Si2Te in Cmcm, #63 was studied in r²SCAN+rVV10, where its magnetic moment per formula unit equals 0.00 μB.
rutile MoO2 in P42/mnm was studied in PW91, where its total magnetic moment equals 1.95 μB/formula unit.
Within r2SCAN, Rb2HgZn2GeTe6 in C2/c, #15 is found to have a magnetic moment of 0.00 μB per formula unit.
Zn2PtO4 (zinc platinum oxide) in Imma, #74 was studied in r2SCAN, where its magnetic moment equals 0.00 μB/formula unit.
Within r²SCAN+rVV10, RbCu3Te2 (rubidium copper telluride) in C2/m, #12 is found to have a total spin moment of 0.00 μB per formula unit.
Within r²SCAN0, BeSiF6 in Fm-3m, #225 is found to have a magnetic moment per formula unit of 0.00 μB.
Within r2SCAN, CsNaCdO2 (cesium sodium cadmium oxide) in C2/m, #12 is found to have a total spin moment of 0.00 μB per formula unit.
Within r2SCAN, Ta3Al3C (tantalum aluminum carbide) in Fd-3m, #227 is found to have a net magnetic moment of 0.00 μB/formula unit.
Within r2SCAN, Zr4CoBi2 in I4/mcm is found to have a net moment per formula unit of 0.00 μB.
the La-Co-Ni compound La4CoNi3 in Pmm2, #25 was studied in r2SCAN, where its magnetic moment equals 0.00 μB/formula unit.
Within r2SCAN, RbAl3P6O20 in C222_1, #20 is found to have a total spin moment of 0.00 μB/formula unit.
Within r2SCAN, Ru3SiP in P3m1 is found to have a magnetic moment of 0.00 μB/formula unit.
CsCd4As3 in P4/mmm was studied in HSE06, where its total magnetization equals 0.00 μB per formula unit.
TaFeGe in Pnma was studied in PBE, where its total magnetic moment per formula unit equals 0.00 μB.
Within r²SCAN+U, Mn2FeCl6 (manganese iron chloride) in P4_2/mnm, #136 is found to have a net magnetic moment of 0.00 μB/formula unit.
Fe2CoGe (iron cobalt germanide) in P4/mmm, #123 was studied in HISS, where its total magnetization equals 8.01 μB per formula unit.
Within HSE06, Zn6Ti13O32 (zinc titanium oxide) in R3, #146 is found to have a magnetic moment of 0.00 μB/formula unit.
Within r2SCAN, HfTaNi6 in P-6m2 is found to have a total spin moment of 0.00 μB/formula unit.
Within r2SCAN, Zn2Au2O3 (zinc gold oxide) in P2_1/c, #14 is found to have a magnetic moment per formula unit of 0.00 μB.
Within LDA, MnTe2 (manganese telluride) in P6_3mc, #186 (remark: another spin order may be lower) is found to have a total magnetization of 2.92 μB per formula unit.
SiAsBr in P3m1, #156 was studied in r²SCAN+D4, where its magnetic moment equals 0.00 μB/formula unit.
Pb3Ti2O7 (lead titanium oxide) in I4/mmm, #139 was studied in r2SCAN, where its net magnetic moment equals 0.00 μB/formula unit.
CrVO4 (chromium vanadium oxide) in I4_1md, #109 was studied in WC, where its total spin moment equals 3.0 μB/formula unit.
NaCoSiO4 in Pnma, #62 was studied in r2SCAN, where its total magnetization equals 0.00 μB per formula unit.
Within r2SCAN, CsAsTeO6 in Imma, #74 is found to have a total spin moment per formula unit of 0.00 μB.
Within r2SCAN, Mn2Cr13S20 in P-1 is found to have a total spin moment of 0.00 μB per formula unit.
Within r2SCAN, Li3PdHF2 in P-6m2, #187 is found to have a net magnetic moment of 0.00 μB per formula unit.
Within r²SCAN+rVV10, Rb4CeNp3S8 (rubidium cerium neptunium sulfide) in R-3m, #166 is found to have a magnetic moment per formula unit of 13.00 μB.
Within PBEsol, CuPbF6 (copper lead fluoride) in P-31c, #163 (remark: another spin order may be lower) is found to have a magnetic moment of 1.00 μB per formula unit.
Within PBE, Y7Sc3Ge6 in P-62m is found to have a magnetic moment of 0.00 μB/formula unit.
Within r2SCAN, Ba3MoO6 (barium molybdenum oxide) in I4/m, #87 is found to have a magnetic moment per formula unit of 0.00 μB.
PrScSb (praseodymium scandium antimonide) in I4/mmm, #139 was studied in PBEsol (remark: another spin order may be lower), where its total spin moment equals 3.80 μB per formula unit.